Calculated properties

formula & symmetry & system & functional & Seebeck coefficient with 10¹⁹ electrons per cm³ at 900 K, with scattering in proportion to the density of states [μV/K] & Seebeck coefficient with 10¹⁹ holes per cm³ at 900 K, with scattering in proportion to the density of states [μV/K] \\
\hline
GaLaOSe₂ & #29 & temperature: 900, bands: hse06, doping: 19 & Boltzmann transport with scattering in proportion to the density of states (r2SCAN's bands fitted to HSE06's, with spin-orbit coupling) & -397 & 329 \\
Ag3VO4 & C2/c & temperature: 900, bands: hse06, doping: 19 & Boltzmann transport with scattering in proportion to the density of states (r2SCAN's bands fitted to HSE06's, with spin-orbit coupling) & -474 & 492 \\